First-principles data

Q: What does r2SCAN+rVV10 give for a-Zr0.67Ta0.33O2.165 (remark: a learned potential made the glass; this method failed its lab check; its conductivities tend to be low)?
A: The harmonic Allen-Feldman heat conductivity at 300 K is 0.916 W/mK and the coefficient of thermal diffusivity at 300 K is 0.373 mm²/s.

Task: estimate the r2SCAN+rVV10 result for a-Ge0.17Si0.15As0.08Se0.6 (remark: a learned potential made the glass; this method failed its lab check; its conductivities tend to be low).
Answer: harmonic Allen-Feldman heat conductivity at 300 K 0.156 W/mK and coefficient of thermal diffusivity at 300 K 0.122 mm²/s

Q: What does r2SCAN+rVV10 give for a-Ti0.4Nb0.11Bi0.08Te0.41O2.015 (remark: a learned potential made the glass; this method failed its lab check; its conductivities tend to be low)?
A: The harmonic Allen-Feldman heat conductivity at 300 K is 0.667 W/mK and the coefficient of thermal diffusivity at 300 K is 0.302 mm²/s.

Q: What does r2SCAN+rVV10 give for a-Ge0.09Sb0.29Te0.62 (remark: a learned potential made the glass; this method failed its lab check; its conductivities tend to be low)?
A: The harmonic Allen-Feldman heat conductivity at 300 K is 0.156 W/mK and the coefficient of thermal diffusivity at 300 K is 0.135 mm²/s.

Q: What does r2SCAN+rVV10 give for a-In0.15Ge0.27Te0.58 (remark: a learned potential made the glass; this method failed its lab check; its conductivities tend to be low)?
A: The harmonic Allen-Feldman heat conductivity at 300 K is 0.146 W/mK and the coefficient of thermal diffusivity at 300 K is 0.119 mm²/s.

Task: estimate the r2SCAN+rVV10 result for a-Ge–Sb–Te (50 at.% Ge, 20 at.% Sb and 30 at.% Te) (remark: a learned potential made the glass; this method failed its lab check; its conductivities tend to be low).
Answer: harmonic Allen-Feldman heat conductivity at 300 K 0.178 W/mK and coefficient of thermal diffusivity at 300 K 0.132 mm²/s

Q: What does r2SCAN+rVV10 give for amorphous Si54B31P15 oxide (remark: a learned potential made the glass; this method failed its lab check; its conductivities tend to be low)?
A: The harmonic Allen-Feldman heat conductivity at 300 K is 0.750 W/mK and the coefficient of thermal diffusivity at 300 K is 0.443 mm²/s.

Task: estimate the r2SCAN+rVV10 result for a-Hf0.54Si0.24La0.11Ti0.11O1.945 (remark: a learned potential made the glass; this method failed its lab check; its conductivities tend to be low).
Answer: harmonic Allen-Feldman heat conductivity at 300 K 0.668 W/mK and coefficient of thermal diffusivity at 300 K 0.294 mm²/s

Q: What does r2SCAN+rVV10 give for a-Ge0.35Te0.29Se0.36 (remark: a learned potential made the glass; this method failed its lab check; its conductivities tend to be low)?
A: The harmonic Allen-Feldman heat conductivity at 300 K is 0.143 W/mK and the coefficient of thermal diffusivity at 300 K is 0.112 mm²/s.

Q: What does r2SCAN+rVV10 give for a-Si–B–N (41 at.% Si, 29 at.% B and 30 at.% N, density 2.800 g/cm³) (remark: a learned potential made the glass; this method failed its lab check; its conductivities tend to be low)?
A: The harmonic Allen-Feldman heat conductivity at 300 K is 1.01 W/mK and the coefficient of thermal diffusivity at 300 K is 0.462 mm²/s.

Q: What does r2SCAN+rVV10 give for a-Nb0.61Zr0.39O2.305 (remark: a learned potential made the glass; this method failed its lab check; its conductivities tend to be low)?
A: The harmonic Allen-Feldman heat conductivity at 300 K is 0.880 W/mK and the coefficient of thermal diffusivity at 300 K is 0.383 mm²/s.

Q: What does r2SCAN+rVV10 give for a-Si-H-C (29 at.% H and 12 at.% C, balance Si, density 2.250 g/cm³) (remark: a learned potential made the glass; the alloy has partly unmixed; this method failed its lab check; its conductivities tend to be low)?
A: The harmonic Allen-Feldman heat conductivity at 300 K is 0.609 W/mK and the coefficient of thermal diffusivity at 300 K is 0.328 mm²/s.